Calculated properties

Crystal; Space group; System; Theory; Remark; Result
SbN2F5; Immm; electrons; HSE06 + SOC; -; "Seebeck coefficient at 900 K and a carrier concentration of 1e+18 cm⁻³ -683 μV/K; Seebeck coefficient at 900 K and a carrier concentration of 1e+19 cm⁻³ -485 μV/K; Seebeck coefficient at 900 K and a carrier concentration of 1e+20 cm⁻³ -290 μV/K; Seebeck coefficient at 900 K and a carrier concentration of 1e+21 cm⁻³ -121 μV/K"
barium calcium niobate (Ba₃CaNb₂O₉); P3̄m1; conduction electrons; r2SCAN + SOC; -; "Seebeck coefficient at 900 K and a carrier concentration of 1e+18 cm⁻³ -772 μV/K; Seebeck coefficient at 900 K and a carrier concentration of 1e+19 cm⁻³ -574 μV/K; Seebeck coefficient at 900 K and a carrier concentration of 1e+20 cm⁻³ -376 μV/K; Seebeck coefficient at 900 K and a carrier concentration of 1e+21 cm⁻³ -184 μV/K"
N-phase sodium niobate; -; free holes; HSE06 + SOC; -; "Seebeck coefficient at 900 K and a carrier concentration of 1e+18 cm⁻³ 891 μV/K; Seebeck coefficient at 900 K and a carrier concentration of 1e+19 cm⁻³ 693 μV/K; Seebeck coefficient at 900 K and a carrier concentration of 1e+20 cm⁻³ 494 μV/K; Seebeck coefficient at 900 K and a carrier concentration of 1e+21 cm⁻³ 294 μV/K"
zinc oxide (ZnO); P6₃mc; free holes; HSE06 + SOC; -; "Seebeck coefficient at 900 K and a carrier concentration of 1e+18 cm⁻³ 795 μV/K; Seebeck coefficient at 900 K and a carrier concentration of 1e+19 cm⁻³ 597 μV/K; Seebeck coefficient at 900 K and a carrier concentration of 1e+20 cm⁻³ 399 μV/K; Seebeck coefficient at 900 K and a carrier concentration of 1e+21 cm⁻³ 208 μV/K"
C₈H₁₀K₄O₁₃; C2; conduction electrons; r2SCAN + SOC; The electrons are so heavy that they may hop rather than move in bands, which the calculation assumes; "Seebeck coefficient at 900 K and a carrier concentration of 1e+18 cm⁻³ -779 μV/K; Seebeck coefficient at 900 K and a carrier concentration of 1e+19 cm⁻³ -581 μV/K; Seebeck coefficient at 900 K and a carrier concentration of 1e+20 cm⁻³ -382 μV/K; Seebeck coefficient at 900 K and a carrier concentration of 1e+21 cm⁻³ -180 μV/K"
SnPbS₃; Pnma; conduction electrons; HSE06 + SOC; -; "Seebeck coefficient at 900 K and a carrier concentration of 1e+18 cm⁻³ -701 μV/K; Seebeck coefficient at 900 K and a carrier concentration of 1e+19 cm⁻³ -503 μV/K; Seebeck coefficient at 900 K and a carrier concentration of 1e+20 cm⁻³ -306 μV/K; Seebeck coefficient at 900 K and a carrier concentration of 1e+21 cm⁻³ -117 μV/K"
Al₂Mg₃N₄; C2/c; free holes; HSE06 + SOC; -; "Seebeck coefficient at 900 K and a carrier concentration of 1e+18 cm⁻³ 784 μV/K; Seebeck coefficient at 900 K and a carrier concentration of 1e+19 cm⁻³ 585 μV/K; Seebeck coefficient at 900 K and a carrier concentration of 1e+20 cm⁻³ 388 μV/K; Seebeck coefficient at 900 K and a carrier concentration of 1e+21 cm⁻³ 196 μV/K"
h-magnesium oxide; -; free holes; HSE06 + SOC; -; "Seebeck coefficient at 900 K and a carrier concentration of 1e+18 cm⁻³ 710 μV/K; Seebeck coefficient at 900 K and a carrier concentration of 1e+19 cm⁻³ 512 μV/K; Seebeck coefficient at 900 K and a carrier concentration of 1e+20 cm⁻³ 322 μV/K; Seebeck coefficient at 900 K and a carrier concentration of 1e+21 cm⁻³ 184 μV/K"
PZT 75/25 (Pb₄Zr₃TiO₁₂); P1; conduction electrons; r2SCAN + SOC; -; "Seebeck coefficient at 900 K and a carrier concentration of 1e+18 cm⁻³ -763 μV/K; Seebeck coefficient at 900 K and a carrier concentration of 1e+19 cm⁻³ -564 μV/K; Seebeck coefficient at 900 K and a carrier concentration of 1e+20 cm⁻³ -367 μV/K; Seebeck coefficient at 900 K and a carrier concentration of 1e+21 cm⁻³ -179 μV/K"
Sn₂BiYO₇; Imma; free holes; HSE06 + SOC; -; "Seebeck coefficient at 900 K and a carrier concentration of 1e+18 cm⁻³ 706 μV/K; Seebeck coefficient at 900 K and a carrier concentration of 1e+19 cm⁻³ 508 μV/K; Seebeck coefficient at 900 K and a carrier concentration of 1e+20 cm⁻³ 314 μV/K; Seebeck coefficient at 900 K and a carrier concentration of 1e+21 cm⁻³ 150 μV/K"
GaInAg₂S₄; I4̄; conduction electrons; r2SCAN + SOC; -; "Seebeck coefficient at 900 K and a carrier concentration of 1e+18 cm⁻³ -413 μV/K; Seebeck coefficient at 900 K and a carrier concentration of 1e+19 cm⁻³ -224 μV/K; Seebeck coefficient at 900 K and a carrier concentration of 1e+20 cm⁻³ -83 μV/K"
copper zinc silicon selenide (Cu₂ZnSiSe₄); Pmn2₁; conduction electrons; r2SCAN + SOC; -; "Seebeck coefficient at 900 K and a carrier concentration of 1e+18 cm⁻³ -408 μV/K; Seebeck coefficient at 900 K and a carrier concentration of 1e+19 cm⁻³ -228 μV/K; Seebeck coefficient at 900 K and a carrier concentration of 1e+20 cm⁻³ -125 μV/K"
C₁₄H₂₈N₂O₁₂Zn; P1̄; conduction electrons; r2SCAN + SOC; The electrons are so heavy that they may hop rather than move in bands, which the calculation assumes; "Seebeck coefficient at 900 K and a carrier concentration of 1e+18 cm⁻³ -711 μV/K; Seebeck coefficient at 900 K and a carrier concentration of 1e+19 cm⁻³ -513 μV/K; Seebeck coefficient at 900 K and a carrier concentration of 1e+20 cm⁻³ -313 μV/K; Seebeck coefficient at 900 K and a carrier concentration of 1e+21 cm⁻³ -93 μV/K"
SnGaCa; P6₃/mmc; free holes; HSE06 + SOC; -; "Seebeck coefficient at 900 K and a carrier concentration of 1e+18 cm⁻³ -34 μV/K; Seebeck coefficient at 900 K and a carrier concentration of 1e+19 cm⁻³ -33 μV/K; Seebeck coefficient at 900 K and a carrier concentration of 1e+20 cm⁻³ -29 μV/K; Seebeck coefficient at 900 K and a carrier concentration of 1e+21 cm⁻³ 19 μV/K"
BiSb₇Te₁₂; C2/m; conduction electrons; r2SCAN + SOC; The undoped crystal's own electrons and holes change the coefficient by 10 μV/K or more up to 10¹⁸ per cm³ at 300 K, up to 10¹⁹ at 600 K and up to 10²⁰ at 900 K, and the second set's often at heavier doping and lower temperature too. Those values, of which some even have their sign reversed, hang on the gap, and on giving electrons and holes the same relaxation time. r2SCAN usually makes a gap too narrow. In the DFT code and without spin-orbit coupling, HSE06 gives these bands a gap of 0.48 eV; "Seebeck coefficient at 900 K and a carrier concentration of 1e+18 cm⁻³ 43 μV/K; Seebeck coefficient at 900 K and a carrier concentration of 1e+19 cm⁻³ 15 μV/K; Seebeck coefficient at 900 K and a carrier concentration of 1e+20 cm⁻³ -108 μV/K; Seebeck coefficient at 900 K and a carrier concentration of 1e+21 cm⁻³ -56 μV/K"
magnesium tetraphosphide (MgP₄); P2₁/c; free holes; HSE06 + SOC; -; "Seebeck coefficient at 900 K and a carrier concentration of 1e+18 cm⁻³ 683 μV/K; Seebeck coefficient at 900 K and a carrier concentration of 1e+19 cm⁻³ 492 μV/K; Seebeck coefficient at 900 K and a carrier concentration of 1e+20 cm⁻³ 301 μV/K; Seebeck coefficient at 900 K and a carrier concentration of 1e+21 cm⁻³ 125 μV/K"